compound & space group & functional & result \\
\hline
ordered Mg$_{0.2}$Hg$_{0.8}$Te & I$\bar{4}$m2 & GGA-PBEsol & volume of the unit cell (20 atoms) 687.2 Å³ \\
ThRuH$_3$ & Cmcm & r²SCAN & volume of the unit cell (20 atoms) 222.6 Å³; volume per atom 11.13 Å³ \\
In$_8$Al$_4$P$_6$Sb$_5$As & Cm & PET-OMat-S (machine-learned potential) & volume of the unit cell (Z = 2) 1368 Å³; volume per atom 28.50 Å³ \\
Ta$_{11}$Al$_4$ & P2/m & r²SCAN & volume of the unit cell 519.3 Å³; number of formula units Z 2; volume per atom 17.31 Å³ \\
sodium thioarsenate & Pmn2$_1$ & PET-MAD-S 1.6 (machine-learned potential) & volume of the unit cell (16 atoms) 431.7 Å³ \\
RbTlBa$_2$Br$_6$ & R3 & WC & volume of the unit cell (hexagonal axes, 30 atoms) 1274 Å³; volume per atom 42.47 Å³ \\
SnPtSe$_4$ & P$\bar{3}$m1 & PBE+D3(BJ) & volume of the unit cell 135.1 Å³; number of atoms in the cell 6 \\
(CH$_4$)(S$_8$) & P2 & r2SCAN+rVV10 & volume of the unit cell 262.5 Å³; number of atoms in the cell 13 \\